crystal  symmetry  system  functional  peak directionally averaged thermoelectric power factor for electrons, predicted by a model fit to full matrix elements [μW/(cm K²)]
gamma-copper(I) bromide  F-43m  -  a model fitted to full electron-phonon transport (PBEsol, on bands fitted to HSE06's)  4.9
SrCa4O5  I4/m  carriers: electrons  a model fitted to full electron-phonon transport (PBEsol, on bands fitted to HSE06's)  8.7
Ba2Pb3O8  C2/m  -  a model fitted to full electron-phonon transport (PBEsol, on bands fitted to HSE06's)  2.6
cubic palladium tin sulfide PdSnS  P2_13  -  a model fitted to full electron-phonon transport (PBEsol, on bands fitted to HSE06's, with spin-orbit coupling)  28